Calculated properties

With r2SCAN+U, we obtain for Ba3 Np2 O7 (space group I4/mmm, #139) a net moment of 0.0 μB per atom.